First-principles data

We ran r2SCAN meta-GGA on Co2AlGe (Fm-3m) and found that its Wulff-averaged surface energy is 1.59 J/m², its Wulff shape flatness is 1, its crystal elongation from the Wulff construction is 1, its particle sphericity from the Wulff construction is 0.90 and its formation energy E_f of 5 nm NPs is -0.114 eV atom⁻¹.
We ran r2SCAN meta-GGA on Li21Pd16H21 (Pmmm) and found that its Wulff-averaged surface energy is 0.28 J/m², its surface area fraction of the dominant form on the equilibrium crystal shape is 72 %, its Wulff shape flatness is 5.11, its crystal elongation from the Wulff construction is 1.06, its particle sphericity from the Wulff construction is 0.58 and its formation energy E_f of 5 nm NPs is -0.358 eV atom⁻¹.